DFT results

[DFT (r2SCAN)] Zn4Ta2O9 [P-3c1, no. 165]: rms displacement along one axis at 0 K (Zn) = 0.044 Å, rms displacement along one axis at 0 K (Ta) = 0.028 Å, rms displacement along one axis at 0 K (O) = 0.055 Å
[DFT (r2SCAN)] La3PdPt2In3 [P-62m, no. 189]: unscreened plasma energy of free electrons = 3.45 eV, least unscreened plasma energy over polarisations = 2.89 eV, lowest plasmon = 12.17 eV, plasmonic quality −ε1/ε2 at 633 nm = 0.23, sunlight absorbed by an opaque piece = 44 %, daylight through a 10 nm film = 30 %
[r²SCAN+U] MnNb2O6 [Pbcn]: electrons per atom (filled shells, Mn 3d) = 5.1, band centre from the valence band top (filled shells, Mn 3d) = -2.14 eV, electrons per atom (filled shells, Nb 4d) = 2.5, band centre from the valence band top (filled shells, Nb 4d) = -4.75 eV, electrons per atom (filled shells, O 2p) = 4.9, band centre from the valence band top (filled shells, O 2p) = -3.57 eV
[r²SCAN+rVV10] AuScTe2 [P-421m, no. 113]: bulk over shear modulus = 2.21, longitudinal sound speed = 3.40 km/s, transverse sound speed = 1.81 km/s, mean sound speed = 2.02 km/s, Debye temperature = 204 K, minimum lattice thermal conductivity = 0.45 W/(m K)
[r²SCAN+U] Li7Co5O12 [P-1, no. 2]: electron density of states mass = 12 m_e, effective density of conduction states at 300 K = 1.1e+21 per cm³, distance to the next conduction band of its spin = 0.41 eV, hole mass = 5.2 m_e, hole density of states mass = 15 m_e, effective density of valence states at 300 K = 1.5e+21 per cm³
[r²SCAN+rVV10] Rb2Hg2SnI4 [I4/mmm, no. 139]: interband onset = 0.47 eV, sunlight absorbed by an opaque piece = 69 %, daylight through a 10 nm film = 68 %, width of hyperbolic range = 0.70 eV, mean interband ε2 from 800 to 2500 nm = 9.8
[DFT (PBEsol)] LuSF [R-3m, no. 166], shear strain of +3.38% between the [0001] and [11-20] directions: static dielectric constant = 15
[DFT (r2SCAN)] LiZn2GaO4 [I-42m, no. 121]: density = 5.00 g/cm³, energy above competing phases = 13 meV/atom, cohesive energy = 4.25 eV/atom
[DFT (r2SCAN)] spinel Y2MgS4: highest phonon frequency = 370 cm-1, highest longitudinal phonon frequency at gamma = 370 cm-1, mean phonon frequency = 206 cm-1, Debye temperature of the mean phonon frequency = 396 K, widest phonon gap = 19 cm-1, zero point energy = 38.4 meV/atom
[revPBE+D3] CdSc2S4 [Fd-3m]: formation energy = -1.6 eV/atom
[DFT (r2SCAN)] DyNi2Ge2 [I4/mmm, no. 139]: elastic constant (C11) = 219 GPa, elastic constant (C12) = 69.3 GPa, elastic constant (C13) = 102 GPa, elastic constant (C33) = 202 GPa, elastic constant (C44) = 57.9 GPa, elastic constant (C66) = 41.5 GPa
[DFT (r2SCAN)] silver nitrate [R-3c, no. 167]: nearest neighbours (N–O) = 1.26 Å, nearest neighbours (Ag–O) = 2.45 Å
[DFT (r2SCAN)] BaSr3Ni4Si4 [I4mm, no. 107], under 3 GPa pressure: density of states within about 0.4 eV of the Fermi level = 0.667 states/eV per atom
[DFT (r2SCAN)] SrCo2P4 [I4/mmm, no. 139]: nearest neighbours (Co–P) = 2.16 Å, nearest neighbours (Sr–P) = 3.11 Å
[hybrid DFT (HSE06)] PuRh3 [Pm-3m, no. 221] (remark: doubtful): density of states within about 0.2 eV of the Fermi level = 1.655 states/eV per atom
[hybrid DFT (HSE06)] ScPdCu3Ni [R3m, no. 160]: theoretical band gap = 0.0 eV
[r²SCAN+U+rVV10] Co2MnO6 [Cmce, no. 64]: magnetisation = 0.38 T
[r²SCAN+rVV10] Fr3TiTe3 [C2/m, no. 12]: field gradient Vzz (Ti) = 5.92 ×10²¹ V/m², field gradient's asymmetry (Ti) = 0.79, quadrupole coupling size (Ti) = 35.4 MHz, highest NQR line (Ti) = 7.07 MHz
[DFT (r2SCAN)] ZrCoAs [F-43m]: highest phonon frequency = 305 cm-1, highest longitudinal phonon frequency at gamma = 305 cm-1, mean phonon frequency = 201 cm-1, Debye temperature of the mean phonon frequency = 386 K, widest phonon gap = 0 cm-1, zero point energy = 37.5 meV/atom
[DFT (r2SCAN)] Ti6PtSn [Pm-3, no. 200]: field gradient Vzz (Ti) = -3.43 ×10²¹ V/m², field gradient's asymmetry (Ti) = 0.53, quadrupole coupling size (Ti) = 20.5 MHz, highest NQR line (Ti) = 4.26 MHz, field gradient Vzz (Pt) = 0.00 ×10²¹ V/m², field gradient Vzz (Sn) = 0.00 ×10²¹ V/m²
[DFT (r2SCAN)] Fe3Sn [Pm-3m, no. 221]: states at the Fermi level = 0.39 per eV per atom
[r²SCAN+U] BaNpCl6 [R-3, no. 148]: magnetic moment = 0.4 μB/atom
[r²SCAN+U] PbFe(BO3)2 [R-3, no. 148]: states at the Fermi level = 0.060 per eV per atom
[DFT (r2SCAN)] Tl2CuMnS4 [Fddd, no. 70]: electron effective mass = 1.50 m_e